{"compound": "cupric bromide (CuBr2)", "space_group": "C2/m, #12", "method": "r2SCAN+rVV10", "phonon entropy S_ph(50 K) [J/(mol K)]": 23.7, "phonon entropy S_ph(100 K) [J/(mol K)]": 55.5, "phonon entropy S_ph(200 K) [J/(mol K)]": 99.6, "phonon entropy S_ph(298 K) [J/(mol K)]": 127.8, "phonon entropy S_ph(600 K) [J/(mol K)]": 179.1, "phonon entropy S_ph(1000 K) [J/(mol K)]": 217.2, "experiment": "standard entropy = 134 J/(mol K)"}
{"compound": "LiCa3SbO6", "space_group": "R-3c", "method": "r²SCAN", "phonon entropy S_ph(50 K) [J/(mol K)]": 13, "phonon entropy S_ph(100 K) [J/(mol K)]": 55, "phonon entropy S_ph(200 K) [J/(mol K)]": 152, "phonon entropy S_ph(298 K) [J/(mol K)]": 231, "phonon entropy S_ph(600 K) [J/(mol K)]": 400, "phonon entropy S_ph(1000 K) [J/(mol K)]": 535}
{"compound": "δ-germanium(IV) sulfide (GeS2)", "method": "r2SCAN+rVV10", "phonon entropy S_ph(50 K) [J/(mol K)]": 10.2, "phonon entropy S_ph(100 K) [J/(mol K)]": 28.8, "phonon entropy S_ph(200 K) [J/(mol K)]": 61.2, "phonon entropy S_ph(298 K) [J/(mol K)]": 85.8, "phonon entropy S_ph(600 K) [J/(mol K)]": 134.4, "phonon entropy S_ph(1000 K) [J/(mol K)]": 171.9, "experiment": "GeS2 (phase not stated): standard entropy = 87 J/(mol K) (298 K)"}
{"compound": "Cr2F7", "space_group": "Imma, #74", "method": "r2SCAN+U", "phonon entropy S_ph(50 K) [J/(mol K)]": 17.1, "phonon entropy S_ph(100 K) [J/(mol K)]": 54.0, "phonon entropy S_ph(200 K) [J/(mol K)]": 130.5, "phonon entropy S_ph(298 K) [J/(mol K)]": 194.4, "phonon entropy S_ph(600 K) [J/(mol K)]": 331.2, "phonon entropy S_ph(1000 K) [J/(mol K)]": 441.0}
{"compound": "AgCuFeF6", "space_group": "C2/c", "method": "r2SCAN+U", "phonon entropy S_ph(50 K) [J/(mol K)]": 31.5, "phonon entropy S_ph(100 K) [J/(mol K)]": 85.5, "phonon entropy S_ph(200 K) [J/(mol K)]": 180.9, "phonon entropy S_ph(298 K) [J/(mol K)]": 252.9, "phonon entropy S_ph(600 K) [J/(mol K)]": 397.8, "phonon entropy S_ph(1000 K) [J/(mol K)]": 509.4}
{"compound": "Cd4Te3S", "space_group": "Pmn21", "method": "r2SCAN+rVV10", "phonon entropy S_ph(50 K) [J/(mol K)]": 77.6, "phonon entropy S_ph(100 K) [J/(mol K)]": 164.8, "phonon entropy S_ph(200 K) [J/(mol K)]": 284.0, "phonon entropy S_ph(298 K) [J/(mol K)]": 359.2, "phonon entropy S_ph(600 K) [J/(mol K)]": 496.0, "phonon entropy S_ph(1000 K) [J/(mol K)]": 597.6}
{"compound": "Sn2CaO3", "space_group": "Pnma, #62", "method": "r2SCAN+rVV10", "phonon entropy S_ph(50 K) [J/(mol K)]": 17.4, "phonon entropy S_ph(100 K) [J/(mol K)]": 48.6, "phonon entropy S_ph(200 K) [J/(mol K)]": 108.0, "phonon entropy S_ph(298 K) [J/(mol K)]": 154.8, "phonon entropy S_ph(600 K) [J/(mol K)]": 249.6, "phonon entropy S_ph(1000 K) [J/(mol K)]": 324.0}
{"compound": "Cd2SeS", "space_group": "P-4m2, #115", "method": "r2SCAN+rVV10", "phonon entropy S_ph(50 K) [J/(mol K)]": 30.8, "phonon entropy S_ph(100 K) [J/(mol K)]": 67.6, "phonon entropy S_ph(200 K) [J/(mol K)]": 122.4, "phonon entropy S_ph(298 K) [J/(mol K)]": 159.2, "phonon entropy S_ph(600 K) [J/(mol K)]": 226.8, "phonon entropy S_ph(1000 K) [J/(mol K)]": 277.2}
{"compound": "Y6RhO12", "space_group": "R-3", "method": "r²SCAN", "phonon entropy S_ph(50 K) [J/(mol K)]": 19, "phonon entropy S_ph(100 K) [J/(mol K)]": 87, "phonon entropy S_ph(200 K) [J/(mol K)]": 245, "phonon entropy S_ph(298 K) [J/(mol K)]": 382, "phonon entropy S_ph(600 K) [J/(mol K)]": 673, "phonon entropy S_ph(1000 K) [J/(mol K)]": 906}
{"compound": "vuagnatite (CaAlSiO5H)", "method": "r²SCAN", "phonon entropy S_ph(50 K) [J/(mol K)]": 2.7, "phonon entropy S_ph(100 K) [J/(mol K)]": 16.2, "phonon entropy S_ph(200 K) [J/(mol K)]": 61.2, "phonon entropy S_ph(298 K) [J/(mol K)]": 107.1, "phonon entropy S_ph(600 K) [J/(mol K)]": 221.4, "phonon entropy S_ph(1000 K) [J/(mol K)]": 322.2}
{"compound": "VCrSc2O6", "space_group": "R3, #146", "method": "r2SCAN+U", "phonon entropy S_ph(50 K) [J/(mol K)]": 4, "phonon entropy S_ph(100 K) [J/(mol K)]": 24, "phonon entropy S_ph(200 K) [J/(mol K)]": 90, "phonon entropy S_ph(298 K) [J/(mol K)]": 156, "phonon entropy S_ph(600 K) [J/(mol K)]": 304, "phonon entropy S_ph(1000 K) [J/(mol K)]": 425}
{"compound": "Ba3Sc2TeO9", "space_group": "P63mc", "method": "r²SCAN", "phonon entropy S_ph(50 K) [J/(mol K)]": 34, "phonon entropy S_ph(100 K) [J/(mol K)]": 110, "phonon entropy S_ph(200 K) [J/(mol K)]": 249, "phonon entropy S_ph(298 K) [J/(mol K)]": 358, "phonon entropy S_ph(600 K) [J/(mol K)]": 590, "phonon entropy S_ph(1000 K) [J/(mol K)]": 774}
{"compound": "LuKO2", "space_group": "R-3m, #166", "method": "r²SCAN", "phonon entropy S_ph(50 K) [J/(mol K)]": 7.6, "phonon entropy S_ph(100 K) [J/(mol K)]": 28.0, "phonon entropy S_ph(200 K) [J/(mol K)]": 68.4, "phonon entropy S_ph(298 K) [J/(mol K)]": 100.4, "phonon entropy S_ph(600 K) [J/(mol K)]": 164.4, "phonon entropy S_ph(1000 K) [J/(mol K)]": 214.0}
{"compound": "CuZnO3H3Cl", "space_group": "P2_1/m, #11", "method": "r2SCAN+rVV10", "phonon entropy S_ph(50 K) [J/(mol K)]": 14.4, "phonon entropy S_ph(100 K) [J/(mol K)]": 45.9, "phonon entropy S_ph(200 K) [J/(mol K)]": 107.1, "phonon entropy S_ph(298 K) [J/(mol K)]": 159.3, "phonon entropy S_ph(600 K) [J/(mol K)]": 273.6, "phonon entropy S_ph(1000 K) [J/(mol K)]": 369.9}
{"compound": "Ti2Y2O5Te2", "space_group": "I4/mmm, #139", "method": "r2SCAN+rVV10", "phonon entropy S_ph(50 K) [J/(mol K)]": 25, "phonon entropy S_ph(100 K) [J/(mol K)]": 82, "phonon entropy S_ph(200 K) [J/(mol K)]": 191, "phonon entropy S_ph(298 K) [J/(mol K)]": 276, "phonon entropy S_ph(600 K) [J/(mol K)]": 450, "phonon entropy S_ph(1000 K) [J/(mol K)]": 585}
{"compound": "Na2Ba2B10O17(OH)2", "space_group": "C2", "method": "r²SCAN", "phonon entropy S_ph(50 K) [J/(mol K)]": 32, "phonon entropy S_ph(100 K) [J/(mol K)]": 116, "phonon entropy S_ph(200 K) [J/(mol K)]": 294, "phonon entropy S_ph(298 K) [J/(mol K)]": 452, "phonon entropy S_ph(600 K) [J/(mol K)]": 861, "phonon entropy S_ph(1000 K) [J/(mol K)]": 1242}
{"compound": "Sr(NH2)2", "space_group": "P21/c", "method": "r²SCAN", "phonon entropy S_ph(50 K) [J/(mol K)]": 13.3, "phonon entropy S_ph(100 K) [J/(mol K)]": 38.5, "phonon entropy S_ph(200 K) [J/(mol K)]": 86.1, "phonon entropy S_ph(298 K) [J/(mol K)]": 123.2, "phonon entropy S_ph(600 K) [J/(mol K)]": 203.7, "phonon entropy S_ph(1000 K) [J/(mol K)]": 270.9}
{"compound": "AgBaAs", "space_group": "P6_3/mmc, #194", "method": "r2SCAN+rVV10", "phonon entropy S_ph(50 K) [J/(mol K)]": 22.5, "phonon entropy S_ph(100 K) [J/(mol K)]": 58.2, "phonon entropy S_ph(200 K) [J/(mol K)]": 104.7, "phonon entropy S_ph(298 K) [J/(mol K)]": 133.5, "phonon entropy S_ph(600 K) [J/(mol K)]": 185.1, "phonon entropy S_ph(1000 K) [J/(mol K)]": 223.2}
{"compound": "HoRbS2", "space_group": "R-3m, #166", "method": "r2SCAN+rVV10", "phonon entropy S_ph(50 K) [J/(mol K)]": 18.4, "phonon entropy S_ph(100 K) [J/(mol K)]": 52.0, "phonon entropy S_ph(200 K) [J/(mol K)]": 106.0, "phonon entropy S_ph(298 K) [J/(mol K)]": 142.4, "phonon entropy S_ph(600 K) [J/(mol K)]": 209.6, "phonon entropy S_ph(1000 K) [J/(mol K)]": 260.4}
{"compound": "Mn3Rb2Se4", "space_group": "Ibam, #72", "method": "r2SCAN+rVV10", "phonon entropy S_ph(50 K) [J/(mol K)]": 61.2, "phonon entropy S_ph(100 K) [J/(mol K)]": 152.1, "phonon entropy S_ph(200 K) [J/(mol K)]": 282.6, "phonon entropy S_ph(298 K) [J/(mol K)]": 366.3, "phonon entropy S_ph(600 K) [J/(mol K)]": 520.2, "phonon entropy S_ph(1000 K) [J/(mol K)]": 633.6}
{"compound": "GaInNiF6", "space_group": "P312, #149", "method": "r2SCAN+U", "phonon entropy S_ph(50 K) [J/(mol K)]": 36.9, "phonon entropy S_ph(100 K) [J/(mol K)]": 87.3, "phonon entropy S_ph(200 K) [J/(mol K)]": 179.1, "phonon entropy S_ph(298 K) [J/(mol K)]": 250.2, "phonon entropy S_ph(600 K) [J/(mol K)]": 394.2, "phonon entropy S_ph(1000 K) [J/(mol K)]": 505.8}
{"compound": "ZnErAsO", "space_group": "P4/nmm, #129", "method": "r²SCAN", "phonon entropy S_ph(50 K) [J/(mol K)]": 14.8, "phonon entropy S_ph(100 K) [J/(mol K)]": 44.4, "phonon entropy S_ph(200 K) [J/(mol K)]": 92.0, "phonon entropy S_ph(298 K) [J/(mol K)]": 126.0, "phonon entropy S_ph(600 K) [J/(mol K)]": 191.6, "phonon entropy S_ph(1000 K) [J/(mol K)]": 241.6}
{"compound": "Y3Gd5O12", "space_group": "I2_12_12_1, #24", "method": "r²SCAN", "phonon entropy S_ph(50 K) [J/(mol K)]": 28, "phonon entropy S_ph(100 K) [J/(mol K)]": 108, "phonon entropy S_ph(200 K) [J/(mol K)]": 288, "phonon entropy S_ph(298 K) [J/(mol K)]": 440, "phonon entropy S_ph(600 K) [J/(mol K)]": 752, "phonon entropy S_ph(1000 K) [J/(mol K)]": 998}
{"compound": "La2PN", "space_group": "P2/c, #13", "method": "r²SCAN", "phonon entropy S_ph(50 K) [J/(mol K)]": 14.4, "phonon entropy S_ph(100 K) [J/(mol K)]": 42.8, "phonon entropy S_ph(200 K) [J/(mol K)]": 92.0, "phonon entropy S_ph(298 K) [J/(mol K)]": 126.8, "phonon entropy S_ph(600 K) [J/(mol K)]": 192.8, "phonon entropy S_ph(1000 K) [J/(mol K)]": 243.2}